First-principles data

When a film of Y5Ge3 on AlGaN2(0001) is calculated with r2SCAN with HSE06 band edges (remark: this method failed its lab check), the electron barrier is 0.47 eV and the hole barrier is 3.71 eV.

When LiMg2RuH7 (space group #194) is calculated with r2SCAN, the electron mass (in the ab plane) is 0.67 m_e and the electron mass (along c) is 1.2 m_e.